Computed values

C2La2U (#164) was studied in r²SCAN+rVV10, where its average volume per atom equals 21.9 Å³ per atom. F3Ge (#2) was studied in r2SCAN, where its heat of formation equals -2.44 eV atom⁻¹. Within r²SCAN+rVV10, Ga2Pt (#64) is found to have a crystal density of 11.09 g/cm^3, an energy of cohesion of 4.62 eV atom⁻¹ and a D(E_F) of 0.364 per eV per atom. Within r2SCAN, B4WY (#55) is found to have a heat of formation of -0.64 eV atom⁻¹.